Computed values

Calculations on a hydrogen interstitial defect in silver copper aluminum oxide (AgCuAl2O4) (P-6m2) (in the growth that favours it most) with r2SCAN with HSE06 band edges yield a defect formation energy of the 0 charge state for EF at the valence band edge of 2.03 eV and a defect formation energy of the -1 charge state for EF at the valence band edge of 4.28 eV.
With HSE, we obtain for K3NiOs2O9 (P-3m1) a largest absolute integrated magnetization in any Ni atomic sphere of 1.77 μ_B, a largest absolute integrated magnetization in any Os atomic sphere of 0.47 μ_B and a largest absolute integrated magnetization in any O atomic sphere of 0.19 μ_B.
With GGA-PBEsol, we obtain for intermetallic Cs3Na3Bi2 (P3m1) a calculated energy band gap of 0.00 eV.
With GGA-PBEsol, we obtain for AlIn4PAs4 (R3m) (-3% uniaxial strain along [11-20], other dimensions held) a softest optical mode frequency at q = 0 (negative if unstable) of 31.42 1/cm.
With r2SCAN+rVV10, we obtain for La4N2Te2Se (C2/m) an energy above the ground-state hull of 5 meV per atom, a crystal binding energy relative to isolated atoms of 5.80 eV/atom, a crystal density of 6.21 g/cm³ and a ΔHf (incl. SOC) of -1.996 eV/atom.
Calculations on scandium indium aluminum nitride (ScInAl2N4) (C2/m) with PET-OMat-S (machine-learned potential) yield a softest optical mode frequency at q = 0 (negative if unstable) of 162.7 1/cm, an average κL at room temperature of 9.899 W/m-K and a mean phonon thermal conductivity κph at room temperature, excluding phonon-isotope scattering of 9.905 W/m-K.
With HISS+SOC, we obtain for AlGa3BAs5 (R3m) (on the lattice of Ga3AlBP5) a calculated energy band gap of 1.32 eV.
Calculations on intermetallic SrNi3Zn2 (P6/mmm) with r²SCAN yield an unscreened intraband plasma energy of 4.59 eV, a lowest bare plasma energy over all polarisations of 3.08 eV, a lowest plasmon excitation energy of 7.53 eV, a negative of the ratio of the real to the imaginary part of the permittivity at 633 nm of 0.66, a solar absorptance of an opaque sample of 38 % and a luminous transmittance of a 10 nm thick film of 38 %.